| formula | symmetry | functional | result |
|---|---|---|---|
| In2GaBNP3 | P1 | PBEsol | cell volume V (8 atoms) 138.5 Å³ |
| YbSiBr6 | R-3 | r2SCAN+rVV10 | cell volume (hexagonal axes) 665.8 Å³; number of atoms in the cell 24 |
| Hf2 O5 Sc2 Se2 | I4/mmm | MACE-MPA-0 (machine-learned potential) | volume of the unit cell 356.8 Å³; number of atoms in the cell 22; volume per atom 16.22 Å³ |
| ordered Hf0.25Zr0.5Ti0.25N | P4mm | PET-OMat-S (machine-learned potential) | cell volume V 91.90 Å³; number of atoms in the cell 8; volume per atom 11.49 Å³ |